DFT results

LiH2PO2 in C2/m by r2SCAN+rVV10 => net moment 0.00 μB/formula unit
RbLuZnSe$_3$ in Cmcm by r²SCAN => net moment 0.00 μB/formula unit
Ta$_3$W$_2$Au$_2$ in I4/mmm by r²SCAN => net moment 0.00 μB/formula unit
manganese orthogermanate in Pbam by r2SCAN+rVV10 (remark: not the ground state) => net moment 10.00 μB/formula unit
AuTaO$_4$ in I2$_1$2$_1$2$_1$ by r²SCAN => net moment 0.00 μB/formula unit
Mg$_2$Sc$_2$Hf$_2$O$_9$ in P-3c1 by HSE => net moment 0.00 μB/formula unit
NbZn$_3$Ga$_3$ in R-3m by r²SCAN => net moment 0.00 μB/formula unit
lanthanum tetraboride in P4/mbm by GGA-PBE => net moment 0.00 μB/formula unit
SrSn$_3$Se$_4$ in R3m by HSEsol => net moment 0.00 μB/formula unit
CrCoSb$_2$ in P-3m1 by r²SCAN => net moment 3.5 μB/formula unit
Ca$_2$AgO$_3$ in C2/m by r²SCAN => net moment 0.00 μB/formula unit
Fe$_5$B$_2$Pb in I4/mcm by MS-B86bl (remark: another spin order may be lower) => net moment 9.78 μB/formula unit